DFT results

[SevenNet-l3i5+D3(BJ) (machine-learned potential)] SO3 [P21/c], +4.5% [001]/[010] shear strain (remark: without LO-TO splitting): maximum zone-center phonon frequency (no LO-TO splitting) = 1431 cm-1
[r2SCAN] Gd(SO4)(OH) [P21/c]: calculated VBM–CBM gap = 4.7 eV